DFT results

When cubic Fe$_2$MnGe (Fm$\bar{3}$m, #225) is calculated with r2SCAN, the unit cell volume is 193.8 Å³ and the number of atoms in the cell is 16.